DFT results

crystal; symmetry; system; method; remark; result
rhombohedral ordered Hg0.2Cd0.8S; R3m; -; HSE06+SOC; -; undoped Seebeck coefficient with scattering by density of states (900 K) -842 μV/K
orthorhombic Zr3GeN; Cmcm; -; GGA-PBEsol; -; volume 16 Å³ per atom
rhombohedral Hg3Al2Se6; R3; -; r2SCAN+rVV10; -; "energy above hull 50 meV/atom; cohesive energy 2.92 eV/atom; density 6.28 g/cm³; formation energy with spin-orbit coupling -0.566 eV/atom"
stannite Cu2HgGeS4; -; Cu vacancy; HSE; -; "transition level above valence band (0/-1) 0.04 eV; transition level below conduction band (0/-1) 1.05 eV"
tetragonal K2NaSbSe4; I-42m; -; r2SCAN+rVV10; -; "nearest neighbours (Sb–Se) 2.50 Å; nearest neighbours (Na–Se) 2.94 Å; nearest neighbours (K–Se) 3.30 Å"
Y3Rh4Ga2; C2/m; -; r²SCAN; -; resistivity times mean free path along worst axis 23.8 ×10⁻¹⁶ Ω m²
amorphous Mo57N24Zn19; -; -; r²SCAN; a learned potential made the glass; "density 8.695 g/cm³; mean coordination 10.46; mean bond length 2.676 Å; formation energy -0.025 eV/atom"
TaW3C2N2; Cm; +0.8% uniaxial strain along [001]; GGA-PBEsol; -; "density of states within about 0.2 eV of the Fermi level 0.224 states/eV per atom; energy relative to the unstrained cell 1.286 meV/atom; uniaxial stress, positive in tension 5.015 GPa"